Calculated properties

r²SCAN+rVV10 gives ZrSc2PbS6 (No. 12) a modulus of rigidity of 32 GPa and a Young's modulus of 79 GPa.

derived from AMSET without the carriers' screening of phonons (r²SCAN's bands fitted to HSE06's, with spin-orbit coupling), and from the phonons' Boltzmann equation (r²SCAN) gives wurtz-stannite CdAg2GeS4 a peak p-type ZT at 600 K with the lattice thermal conductivity scaled from 300 K of 0.57.

DFT-HSE06 predicts that NpTlS2Cl (No. 11) has a theoretical direct band gap of 2.19 eV.

DFT-HSE06 gives CsRb2PuBr5 (Immm) a theoretical direct band gap of 0.81 eV.

r²SCAN+rVV10 with HSE06 band edges predicts that a substitutional Sn impurity at the Te site in alpha-GeTe (No. 160) (in the growth that favours it most) has an E_form at the VBM (q = +2) of 2.61 eV, an E_form at the VBM (q = 0) of 1.90 eV, an E_form at the VBM (q = -1) of 1.90 eV and an E_form at the VBM (q = -2) of 1.90 eV.

DFT-HSE06 predicts that trigonal HoH3 (remark: 4f levels left out) has a theoretical band gap of 0.18 eV.

r²SCAN+U gives NiZnSrF6 (No. 163) a volume per atom of 14.0 Å^3/atom.

r²SCAN with HSE06 band edges predicts that a substitutional Li impurity at the Ca site in Ba2CaB2O6 (No. 12) (remark: further charges may be stable) has an E_ZPL (electron capture, initial charge 0) of 4.56 eV, a lattice reorganization energy λ (e⁻ capture, initial q = 0) of 1.30 eV, an average phonon energy for electron capture in charge state 0 of 76 meV, a lower limit on the Huang–Rhys factor for electron capture by a center of charge 0 of 17.1, a classical barrier for nonradiative electron capture in the 0 charge state of 2.03 eV and a PL peak position for radiative electron capture by the 0 charge state of 3.25 eV.

r²SCAN+rVV10 gives the ZrSiS/single-layer MoSSe (S side down) junction an unrelaxed work of adhesion of 0.298 J/m², an interface distance d of 3.264 Å, a work function Φ of the contact of 4.863 eV and an E_vac(with sheet) − E_vac(without sheet) of -0.607 eV.

DFT-PBEsol predicts that PdNbHf (No. 129) has a lowest optical phonon frequency at Γ (imaginary shown as negative) of 63.14 cm⁻¹, a ρph(300 K) in the ab plane of 22.16 μΩ cm, a phonon-limited electrical resistivity ρc at 300 K of 23.57 μΩ cm, an electron-phonon mass enhancement parameter λ of 0.341 and an electron MFP at 300 K of 6.279 nm.

DFT-r2SCAN gives Al2BaGe2 (No. 139) a density of electronic states at εF of 0.19 per eV per atom.

r²SCAN+rVV10 gives C8H10CuNS (R3) a formation energy relative to the convex hull of 170 meV atom⁻¹, a cohesive energy Ec of 4.66 eV atom⁻¹ and a density ρ of 1.75 g/cc.

rVV10 predicts that Ga4TeS3 (No. 156) (-2.25% biaxial strain in the (0001) plane, other dimensions held) (remark: without LO-TO splitting) has a maximum zone-center phonon frequency (no LO-TO splitting) of 332 cm⁻¹.

DFT-r2SCAN gives Sr3NaSbO6 (No. 167) (at 300 K) a third-order force as a percentage of the second-order force for classical thermal displacements of 16, a % of heat-carrying phonon scattering from 4ph processes of 6 and a percentage contribution of tunneling to thermal conductivity of 7.

HISS gives a nanosheet of Sb3AsS6 (No. 26) (1 layer) (remark: doubtful) a surface ionisation energy of 6.30 eV.

r²SCAN+rVV10 shifted to the HSE06 gap predicts that C12H10CuN6S2 (No. 15) has a static refractive index n(0) of 1.96, an electronic contribution to the dielectric constant of 3.83, a refractive index at 589 nm of 2.08, a long-wavelength Δn of 0.406, a birefringence at 589 nm of 0.535 and an absorption threshold for vertical transitions at α = 1 μm⁻¹ of 2.30 eV.

DFT-r2SCAN predicts that a random alloy of Ca2Ga0.714Al1.286O5 (Ima2) has a heat of mixing of 1.7 meV atom⁻¹, an interaction parameter of mixing Ω_mix of 0.034 eV per shared site, a density ρ of 3.90 g/cc and a departure of the cell volume from Vegard's law (positive if larger) of 0.0 %.

DFT-r2SCAN predicts that InAu4Ba2Ge3 (No. 115) (remark: metallic, and in good metals electrons carry most of the heat) has a bulk modulus divided by modulus of rigidity of 2.58, a longitudinal sound velocity vL of 3.32 km s⁻¹, a S-wave velocity VS of 1.68 km s⁻¹, an average sound velocity of 1.88 km s⁻¹, a characteristic Debye temperature Θ of 196 K and a minimum lattice contribution to the thermal conductivity of 0.45 W m-1 K-1.

DFT-r2SCAN gives Al3Ir2La (No. 191) a lanthanum 5d density of states at the Fermi energy per eV per lanthanum atom of 0.50, a lanthanum 4f density of states at the Fermi energy per eV per lanthanum atom of 0.047, an iridium 5d density of states at the Fermi energy per eV per iridium atom of 0.36 and an aluminum 3p density of states at the Fermi energy per eV per aluminum atom of 0.29.

DFT-PBEsol predicts that Ir4P4TeSe3 (No. 146) (remark: without LO-TO splitting) has a maximum zone-center phonon frequency (no LO-TO splitting) of 417 cm⁻¹.

DFT-r2SCAN predicts that SnRuNb (No. 189) has a niobium 4d density of states at the Fermi energy per eV per niobium atom of 0.56, a ruthenium 4d density of states at the Fermi energy per eV per ruthenium atom of 0.43, a tin 5s density of states at the Fermi energy per eV per tin atom of 0.004 and a tin 5p density of states at the Fermi energy per eV per tin atom of 0.12.

DFT-r2SCAN predicts that a neutral Zn vacancy in CdZn4Te5 (I-4) has a total magnetic moment difference (cell with one vacancy minus perfect cell) of 0.00 μ_B.

DFT-r2SCAN predicts that Ga2MoS2 (P63/mmc) has a Fermi velocity (RMS average) of 8.28 10⁵ m/s, a ħω_p,a of 6.26 eV, a b-axis plasma energy ħω_p of 6.26 eV, a plasma energy along the c direction of 4.12 eV and a r2SCAN mean in-plane plasma frequency ωp,∥ of 6.26 eV.

LDA (VWN) gives In8Au (No. 139) a theoretical band gap of 0.00 eV.

DFT-r2SCAN predicts that CrPd3Se4 (No. 215) has a plasma frequency ωp of 2.44 eV, a root mean square (RMS) electron velocity on the Fermi surface of 2.55 ×10⁵ m/s and a product of electrical resistivity ρ and carrier mean free path λ of 24.2 ×10⁻¹⁶ Ω m².

DFT-HSE06 gives Y2Ru2BSi2 (C2/m) a DOS within ~0.4 eV of EF of 0.300 states/eV per atom.

r²SCAN+U predicts that CrInAsO6 (No. 102) has a formation energy relative to the convex hull of 127 meV atom⁻¹ and a density ρ of 6.01 g/cc.

DFT-r2SCAN predicts that IrRuLaP2 (No. 129) has a plasma frequency ωp of 3.69 eV, a root mean square (RMS) electron velocity on the Fermi surface of 5.52 ×10⁵ m/s, a product of electrical resistivity ρ and carrier mean free path λ of 20.7 ×10⁻¹⁶ Ω m², a lowest Drude plasma frequency of 2.17 eV, a plasma frequency along the direction where it is highest of 4.25 eV and a ρλ product along the best axis of 15.7 ×10⁻¹⁶ Ω m².

r²SCAN+rVV10 predicts that InMnCuTe3 (No. 8) has a bulk modulus divided by modulus of rigidity of 2.77, a longitudinal sound velocity vL of 3.54 km s⁻¹, a S-wave velocity VS of 1.75 km s⁻¹, an average sound velocity of 1.96 km s⁻¹, a characteristic Debye temperature Θ of 188 K and a minimum lattice contribution to the thermal conductivity of 0.40 W m-1 K-1.

In the lab, C (Fd-3m) shows a static permittivity of 5.5 (diamond). r²SCAN+D4 gives cubic diamond (C) an ε(0) of 5.8.

r²SCAN with HSE06 band edges predicts that Sr on K's site in scheelite-type KTcO4 (I41/a) (remark: further charges may be stable; Its formation energy is below zero at every Fermi level, so either the crystal takes up this defect in bulk, or a competing phase that would limit it isn't listed) has a trap level Et − Ev (+/0) of 3.31 eV and a trap depth Ec − Et (+/0) of 1.46 eV.

DFT-HSE06 predicts that AuY2LiO2Te2 (No. 115) (+1.6% uniaxial strain along [100]) has a lowest optical phonon frequency at Γ (imaginary shown as negative) of 32.30 cm⁻¹.